Computed values

Fm-3m ErSb(100) on I-42m Zr3GeO8(001) by r2SCAN+rVV10 with HSE06 band edges (remark: this method failed a lab check: a barrier's change between two metals on one substrate; 4f levels left out) -> Schottky barrier height for electrons 1.36 eV, Schottky barrier height for holes 4.35 eV
Pm-3m TbHg(100) on Cmc21 Rb2Se3(010) by r2SCAN+rVV10 with HSE06 band edges (remark: this method failed a lab check: a barrier's change between two metals on one substrate; 4f levels left out) -> Schottky barrier height for electrons 0.32 eV, Schottky barrier height for holes 1.22 eV
amorphous Ge₀.₉Sm₀.₁O₁.₉₅/gallium nitride gate stack by r2SCAN with hybrid band edges (remark: a learned potential made the glass; this method failed a lab check: barrier for electrons; 4f levels left out) -> conduction band offset ΔE_c (positive if lower in the semiconductor) 1.021 eV
antimony(011̄5) on top of ZnPtF₆(123̄2) by r2SCAN+rVV10 with HSE06 band edges (remark: this method failed a lab check: a barrier's change between two metals on one substrate) -> Schottky barrier height for electrons 0.62 eV, Schottky barrier height for holes 3.64 eV
tantalum dioxide (101) on top of Mg₄Nb₂O₉(0001), fit 2 by r2SCAN+rVV10 with HSE06 band edges (remark: this method failed a lab check: a barrier's change between two metals on one substrate) -> Schottky barrier height for electrons 0.379 eV, Schottky barrier height for holes 4.87 eV
Pt₅Ga₃/aluminum nitride (0001) Schottky contact by r2SCAN with HSE06 band edges (remark: this method failed its lab check) -> Schottky barrier height for electrons 3.21 eV, Schottky barrier height for holes 2.39 eV
Bi(0001) on LaScO3(100) (orthorhombic perovskite structure) by r2SCAN+rVV10 with HSE06 band edges -> Schottky barrier height for electrons 2.95 eV
Nb4N5 on β-Ga2O3(001) by r2SCAN with HSE06 band edges (remark: this method failed its lab check) -> Schottky barrier height for electrons 0.14 eV, Schottky barrier height for holes 4.04 eV